{"compound": "hafnium aluminum carbide (Hf3Al3C)", "space_group": "Fd-3m", "method": "DFT (r2SCAN)", "unit cell volume [Å³]": 1835, "number of formula units Z": 16}
{"compound": "TlAgMnBr5", "space_group": "C2/c", "method": "r²SCAN+U+rVV10", "unit cell volume [Å³]": 966.7, "number of atoms in the cell": 32}
{"compound": "Cu2OF2", "space_group": "Fddd", "method": "r²SCAN+rVV10", "unit cell volume (Z = 8) [Å³]": 560.8}
{"compound": "AcAg2Cd8Tl intermetallic", "space_group": "I41/amd", "method": "DFT (r2SCAN)", "unit cell volume [Å³]": 1090, "number of formula units Z": 4, "volume per atom [Å³]": 22.70}